r2SCAN+rVV10 run on AtTe [No. 12] finished: conventional cell volume = 648.0 Å³, number of formula units Z = 8
AM05 run on Pt2Ga3 [P-3m1] finished: cell volume V (Z = 1) = 81.98 Å³, volume per atom = 16.40 Å³
GGA-PBE run on zirconium disulfide (ZrS2) [No. 137] finished: unit-cell volume = 124.9 Å³, number of formula units Z = 2
r2SCAN+rVV10 run on KLiLa2O4 [Pmc21] finished: conventional cell volume (16 atoms) = 265.9 Å³
DFT-LDA run on silicon diselenide (SiSe2) [No. 72] (remark: doubtful: it relaxed to a cell whose proportions differ from the given one's by over 8%) finished: cell volume = 309.0 Å³, number of formula units Z = 4, volume per atom = 25.75 Å³
r2SCAN+rVV10 run on ordered HgTe0.25Se0.5S0.25 [No. 121] finished: conventional cell volume (16 atoms) = 470.9 Å³
HSE06+D3 run on cubic thallium manganese chloride finished: unit-cell volume = 128.4 Å³, number of atoms in the cell = 5
r²SCAN run on Co2Fe [No. 139] finished: volume of the conventional unit cell (6 atoms) = 67.50 Å³, volume per atom = 11.25 Å³
DFT-LDA run on CHfNZr [No. 160] finished: unit cell volume (hexagonal axes) = 142.2 Å³, number of formula units Z = 3
r²SCAN run on Fe3MnTi2 [No. 194] finished: conventional cell volume = 162.2 Å³, number of formula units Z = 2
PET-OMat-S (machine-learned potential) run on ordered W0.5Mo0.5IrCo2 [No. 38] finished: conventional cell volume = 204.4 Å³, number of atoms in the cell = 16
r²SCAN run on In2PtSe5 [No. 119] finished: cell volume = 3342 Å³, number of atoms in the cell = 128
MACE-MPA-0 (machine-learned potential) run on Bi2FeO6Ru [No. 146] (remark: doubtful: the cell's symmetry or starting geometry may have kept it from a lower structure) finished: unit-cell volume (hexagonal axes) = 389.9 Å³, number of formula units Z = 3, volume per atom = 13.00 Å³
GFN1-xTB (tight binding) run on ordered Si0.5Ge0.25Sn0.25 [No. 42] finished: unit cell volume = 415.0 Å³, number of atoms in the cell = 16, volume per atom = 25.94 Å³
r²SCAN run on MoRe [No. 221] finished: conventional cell volume = 30.44 Å³, number of formula units Z = 1
SG4 run on TiTaIr2 [Pm] finished: volume of the conventional unit cell (4 atoms) = 61.61 Å³
GGA-PBEsol run on SeTeZn2 [No. 115] finished: cell volume V = 100.5 Å³, number of formula units Z = 1
DFT-LDA run on FeCo2Ni [P2/m] finished: cell volume = 40.77 Å³, number of atoms in the cell = 4
r²SCAN run on GaLa3N [No. 74] finished: unit cell volume = 519.6 Å³, number of atoms in the cell = 20
r2SCANh run on Cs2NbSCl5 [I4mm] finished: unit cell volume = 565.7 Å³, number of atoms in the cell = 18
DFT-LDA run on CB4Cl6O [R3m] finished: cell volume (hexagonal axes, Z = 3) = 693.2 Å³
r²SCAN run on Mg3Zr5 [Cmmm] finished: unit cell volume (Z = 2) = 358.2 Å³
HSE run on AlAuCuZn [No. 216] finished: volume of the unit cell = 233.5 Å³, number of formula units Z = 4
BEEF-vdW run on Ge4Ru [No. 152] finished: cell volume V = 272.1 Å³, number of atoms in the cell = 15